cubic Y₁₂Ni₆Bi (Im3̄) | DFT-r2SCAN | Y 4d electron count per atom (filled states) 2.1 | mean energy of the filled yttrium 4d states measured from the Fermi level -1.59 eV | Ni 3d electron count per atom (filled states) 8.9 | mean energy of the filled nickel 3d states measured from the Fermi level -2.04 eV | Bi 6s electron count per atom (filled states) 1.6 | mean energy of the filled bismuth 6s states measured from the Fermi level -11.35 eV
monoclinic CsPbAcSe₃ (P2₁/m) | r2SCAN+rVV10 | Cs 5p electron count per atom (filled states) 6.0 | Cs 5p-band center vs. VBM (occupied states) -7.98 eV | Pb 6s electron count per atom (filled states) 1.8 | Pb 6s-band center vs. VBM (occupied states) -7.18 eV | Pb 6p electron count per atom (filled states) 1.9 | Ac 6d electron count per atom (filled states) 1.8
triclinic C₂₆H₂₂N₆S₈ (P1̄) | r2SCAN+rVV10 | S 3p electron count per atom (filled states) 3.8 | mean energy of the filled sulfur 3p states measured from the Fermi level -4.51 eV
monoclinic La₃IrGe₃ (C2/m) | DFT-r2SCAN | La 5d electron count per atom (filled states) 2.1 | mean energy of the filled lanthanum 5d states measured from the Fermi level -2.10 eV | La 4f electron count per atom (filled states) 0.2 | mean energy of the filled lanthanum 4f states measured from the Fermi level -1.62 eV | Ir 5d electron count per atom (filled states) 8.0 | mean energy of the filled iridium 5d states measured from the Fermi level -2.59 eV
monoclinic PtAuZn (P2/m) | DFT-r2SCAN | Pt 5d electron count per atom (filled states) 9.3 | mean energy of the filled platinum 5d states measured from the Fermi level -3.11 eV | Au 5d electron count per atom (filled states) 9.7 | mean energy of the filled gold 5d states measured from the Fermi level -4.80 eV | Zn 3d electron count per atom (filled states) 10 | mean energy of the filled zinc 3d states measured from the Fermi level -7.44 eV
tetragonal Zr₃Rh₅Si₂ (P4/mbm) | DFT-r2SCAN | Zr 4d electron count per atom (filled states) 2.9 | mean energy of the filled zirconium 4d states measured from the Fermi level -2.89 eV | Rh 4d electron count per atom (filled states) 8.3 | mean energy of the filled rhodium 4d states measured from the Fermi level -3.32 eV | Si 3p electron count per atom (filled states) 2.7 | mean energy of the filled silicon 3p states measured from the Fermi level -4.71 eV
triclinic RbCl₂F₇ (P1̄) | DFT-r2SCAN | Rb 4p electron count per atom (filled states) 6.0 | Rb 4p-band center vs. VBM (occupied states) -7.63 eV | Cl 3p electron count per atom (filled states) 3.4 | Cl 3p-band center vs. VBM (occupied states) -4.50 eV | F 2p electron count per atom (filled states) 5.4 | F 2p-band center vs. VBM (occupied states) -2.87 eV
BaLaAgSe3 (Cmcm) | r2SCAN+rVV10 | Ag 4d electron count per atom (filled states) 9.8 | Ag 4d-band center vs. VBM (occupied states) -3.70 eV | Ba 5p electron count per atom (filled states) 6.0 | Ba 5p-band center vs. VBM (occupied states) -12.67 eV | La 5d electron count per atom (filled states) 1.9 | La 4f electron count per atom (filled states) 0.2